| formula | symmetry | system | functional | remark | result |
|---|---|---|---|---|---|
| Ti-Mn-Al compound TiMnAl$_{6}$ | P4/mmm | - | r2SCAN | - | distance to the convex hull 0.0 meV per atom; energy of cohesion 4.03 eV/atom; N(E$_{F}$) 0.27 per eV per atom; unrenormalised electronic heat capacity coefficient 5.12 mJ/(mol K²); D$_{calc}$ 3.70 g/cc |
| C$_{4}$H$_{4}$Li$_{2}$O$_{6}$ | C222$_{1}$ | - | r²SCAN+rVV10 | - | phonon contribution to the entropy (T = 50 K) 14 J/(mol K); phonon contribution to the entropy (T = 100 K) 46 J/(mol K); phonon contribution to the entropy (T = 200 K) 115 J/(mol K); phonon contribution to the entropy (T = 298 K) 178 J/(mol K); phonon contribution to the entropy (T = 600 K) 341 J/(mol K); phonon contribution to the entropy (T = 1000 K) 498 J/(mol K) |
| Lu$_{3}$PSe$_{2}$ | P-3m1 | - | r2SCAN | - | distance to the convex hull 27 meV per atom; energy of cohesion 5.42 eV/atom; N(E$_{F}$) 0.34 per eV per atom; unrenormalised electronic heat capacity coefficient 4.86 mJ/(mol K²); D$_{calc}$ 9.08 g/cc |
| strontium aluminum vanadium oxide (Sr$_{3}$AlV$_{2}$O$_{9}$) | P-3m1 | - | r²SCAN+U | - | distance to the convex hull 56 meV per atom; N(E$_{F}$) 0.20 per eV per atom; unrenormalised electronic heat capacity coefficient 7.0 mJ/(mol K²); D$_{calc}$ 5.36 g/cc |
| MgNi4Sb | F-43m | - | r2SCAN | - | distance to the convex hull 146 meV per atom; energy of cohesion 3.88 eV/atom; N(E$_{F}$) 0.82 per eV per atom; unrenormalised electronic heat capacity coefficient 11.58 mJ/(mol K²); D$_{calc}$ 8.02 g/cc; formation enthalpy with spin-orbit coupling -0.070 eV/atom |
| melt-quenched amorphous Zn$_{0.62}$Ge$_{0.3}$In$_{0.08}$O$_{1.34}$ | - | - | r²SCAN+rVV10 | a learned potential made the glass | S$_{vib}$(300 K) 2.63 k_B per atom; ZPVE 65.9 meV per atom |
| SrRh3Si2 | Imma | - | r2SCAN | - | distance to the convex hull 0.0 meV per atom; energy of cohesion 5.53 eV/atom; N(E$_{F}$) 0.34 per eV per atom; unrenormalised electronic heat capacity coefficient 4.80 mJ/(mol K²); D$_{calc}$ 7.61 g/cc |
| lanthanum nickel germanide (La$_{3}$Ni$_{3}$Ge$_{2}$) | Cmcm | - | r2SCAN | - | distance to the convex hull 89 meV per atom; energy of cohesion 4.76 eV/atom; N(E$_{F}$) 0.63 per eV per atom; unrenormalised electronic heat capacity coefficient 11.84 mJ/(mol K²); D$_{calc}$ 6.91 g/cc |
| palladium platinum germanide (PdPt$_{3}$Ge$_{4}$) | Pm | - | r2SCAN | - | distance to the convex hull 0.0 meV per atom; energy of cohesion 5.05 eV/atom; N(E$_{F}$) 0.25 per eV per atom; unrenormalised electronic heat capacity coefficient 4.64 mJ/(mol K²); D$_{calc}$ 12.46 g/cc; formation enthalpy with spin-orbit coupling -0.443 eV/atom |
| pilsenite (Bi$_{4}$Te$_{3}$) | - | - | r²SCAN+rVV10, quasi-harmonic to first order, at constant pressure, with the electrons' part, if any | - | constant-pressure heat capacity C$_{p}$ at 300 K computed with the r2SCAN functional 175.0 J/(mol K) |
| sodium manganese tin sulfide (Na$_{4}$MnSn$_{3}$S$_{8}$) | R-3m | - | r2SCAN | - | distance to the convex hull 50 meV per atom; energy of cohesion 3.49 eV/atom; N(E$_{F}$) 0.28 per eV per atom; unrenormalised electronic heat capacity coefficient 10.6 mJ/(mol K²); D$_{calc}$ 3.75 g/cc; formation enthalpy with spin-orbit coupling -0.922 eV/atom |
| perovskite YRuO$_{3}$ | - | - | r2SCAN | - | phonon contribution to the entropy (T = 50 K) 4.5 J/(mol K); phonon contribution to the entropy (T = 100 K) 21.5 J/(mol K); phonon contribution to the entropy (T = 200 K) 60.5 J/(mol K); phonon contribution to the entropy (T = 298 K) 95.5 J/(mol K); phonon contribution to the entropy (T = 600 K) 171.0 J/(mol K); phonon contribution to the entropy (T = 1000 K) 232.0 J/(mol K) |
| zirconium antimonide (ZrSb) | P6$_{3}$/mmc | - | r²SCAN+rVV10 | - | distance to the convex hull 32 meV per atom; energy of cohesion 5.19 eV/atom; N(E$_{F}$) 0.39 per eV per atom; unrenormalised electronic heat capacity coefficient 1.86 mJ/(mol K²); D$_{calc}$ 7.15 g/cc; formation enthalpy with spin-orbit coupling -0.807 eV/atom |
| Nb2FeIr5 | Amm2 | - | r2SCAN | - | distance to the convex hull 38 meV per atom; energy of cohesion 7.19 eV/atom; N(E$_{F}$) 0.59 per eV per atom; unrenormalised electronic heat capacity coefficient 11.12 mJ/(mol K²); D$_{calc}$ 17.04 g/cc; formation enthalpy with spin-orbit coupling -0.547 eV/atom |
| NaBaBO$_{3}$ | C2/m | - | r2SCAN | - | molar heat capacity at constant volume at 50 K 24.6 J/(mol K); molar heat capacity at constant volume at 100 K 60.6 J/(mol K); molar heat capacity at constant volume at 200 K 92.4 J/(mol K); molar heat capacity at constant volume at 298 K 108.6 J/(mol K); molar heat capacity at constant volume at 600 K 132.6 J/(mol K); molar heat capacity at constant volume at 1000 K 142.2 J/(mol K) |
| Hf3Mn2In | P4/mmm | - | r2SCAN | - | distance to the convex hull 107 meV per atom; energy of cohesion 4.76 eV/atom; N(E$_{F}$) 0.32 per eV per atom; unrenormalised electronic heat capacity coefficient 4.62 mJ/(mol K²); D$_{calc}$ 11.92 g/cc; formation enthalpy with spin-orbit coupling -0.107 eV/atom |
| scandium aluminum chromium oxide (ScAlCr$_{2}$O$_{6}$) | R3 | - | r²SCAN+U | - | molar heat capacity at constant volume at 50 K 8 J/(mol K); molar heat capacity at constant volume at 100 K 43 J/(mol K); molar heat capacity at constant volume at 200 K 126 J/(mol K); molar heat capacity at constant volume at 298 K 176 J/(mol K); molar heat capacity at constant volume at 600 K 227 J/(mol K); molar heat capacity at constant volume at 1000 K 241 J/(mol K) |
| scandium tin telluride (Sc$_{4}$SnTe$_{4}$) | C2/m | - | r²SCAN+rVV10 | - | distance to the convex hull 24 meV per atom; energy of cohesion 4.64 eV/atom; N(E$_{F}$) 0.13 per eV per atom; unrenormalised electronic heat capacity coefficient 2.79 mJ/(mol K²); D$_{calc}$ 5.37 g/cc; formation enthalpy with spin-orbit coupling -1.267 eV/atom |
| LiLa2FeO6 | R-3 | - | harmonic phonons (r²SCAN, with PBEsol+U's Born charges) | - | ratio of the frequencies just above and just below the lowest phonon gap in r2SCAN (1 for a gapless spectrum) 1.07; zero-point energy (r2SCAN) 62.6 meV per atom; S$_{vib}$(298 K, r2SCAN) 207 J/(mol K); r2SCAN harmonic phonon heat capacity at 298 K 195 J/(mol K) |
| calcium cadmium antimonide (CaCd$_{2}$Sb$_{2}$) | P-3m1 | - | PBEsol | - | entropy S at T = 298.15 K 225.75 J/(mol K) |
| manganese protactinium oxide (MnPaO$_{3}$) | R-3c | - | r²SCAN+U | - | distance to the convex hull 218 meV per atom; N(E$_{F}$) 0.06 per eV per atom; unrenormalised electronic heat capacity coefficient 0.75 mJ/(mol K²); D$_{calc}$ 7.48 g/cc; formation enthalpy with spin-orbit coupling -2.994 eV/atom |
| lithium ruthenium oxide (LiRuO$_{3}$) | R-3c | (11-20) slab, 7.6 Å thick | PBEsol+DMFT | - | Sommerfeld coefficient 10.520 mJ/(mol K²) |
| Ti$_{2}$InN MAX phase | - | - | r2SCAN | - | constant-pressure heat capacity at 300 K 86.0 J/(mol K); heat capacity per unit mass at 300 K 0.382 J g⁻¹ K⁻¹; molar electronic heat capacity C$_{e}$ 1.6 J/(mol K) |
| barium strontium iron oxide (Ba$_{2}$SrFeO$_{6}$) | Fm-3m | - | r²SCAN+U | - | distance to the convex hull 109 meV per atom; N(E$_{F}$) 0.51 per eV per atom; unrenormalised electronic heat capacity coefficient 12.1 mJ/(mol K²); D$_{calc}$ 5.71 g/cc |
| Ti2ZnAl3 | P63/mmc | (10-10) surface, 8.9 Å film | PBEsol+DMFT | - | Sommerfeld coefficient 20.178 mJ/(mol K²) |
| Co-Ni compound CoNi | P4/mmm | (3,3) superlattice | PBEsol+DMFT | - | Sommerfeld coefficient 26.22 mJ/(mol K²) |
| ScHf2Sb | Cmcm | - | r2SCAN | - | distance to the convex hull 0.0 meV per atom; energy of cohesion 5.43 eV/atom; N(E$_{F}$) 0.76 per eV per atom; unrenormalised electronic heat capacity coefficient 7.12 mJ/(mol K²); D$_{calc}$ 9.47 g/cc; formation enthalpy with spin-orbit coupling -0.599 eV/atom |
| ordered TiSi$_{0.75}$Ge$_{0.25}$ | Cmmm | - | PBEsol+DMFT | - | Sommerfeld coefficient 2.912 mJ/(mol K²) |
| calcium beryllium arsenide (CaBe$_{2}$As$_{2}$) | P-3m1 | - | PBEsol | - | lowest optical-branch frequency at the BZ center (negative for an imaginary mode) 84.45 cm-1; orientation-averaged linear thermal expansion coefficient α$_{L}$(300 K) 11.13 ppm/K; α$_{⊥c}$(300 K) 9.996 ppm/K; linear thermal expansion coefficient parallel to the c axis at 300 K 13.39 ppm/K; thermodynamic Grüneisen parameter γ$_{th}$ at 300 K 1.219; C$_{p}$(300 K) 108.10 J/(mol K) |
| vanadium palladium antimonide (V$_{6}$PdSb) | Pm-3 | - | r2SCAN | - | distance to the convex hull 62 meV per atom; energy of cohesion 4.49 eV/atom; N(E$_{F}$) 1.13 per eV per atom; unrenormalised electronic heat capacity coefficient 21.36 mJ/(mol K²); D$_{calc}$ 7.52 g/cc; formation enthalpy with spin-orbit coupling -0.158 eV/atom |
| MgSn(BO$_{3}$)$_{2}$ | R-3 | - | r²SCAN, harmonic, at constant volume | - | r2SCAN harmonic phonon heat capacity at 298 K 152 J/(mol K) |
| KCuMnSe$_{2}$S | Cmcm | - | r2SCAN | - | distance to the convex hull 45 meV per atom; energy of cohesion 3.47 eV/atom; N(E$_{F}$) 0.34 per eV per atom; unrenormalised electronic heat capacity coefficient 4.86 mJ/(mol K²); D$_{calc}$ 4.44 g/cc |